DFT (PBE) run on Sr3WP4 in I-43m finished: electron effective mass in the lightest direction = 0.21 m₀, effective electron mass mn* in the direction of largest mass = 0.21 m₀, electron density-of-states effective mass = 0.44 m₀, vertical energy gap from the conduction band edge to the next band up = 0.00 eV, minimum energy separation to the next conduction band for states near the CBM = 0.00 eV, hole effective mass in the lightest direction = 0.48 m₀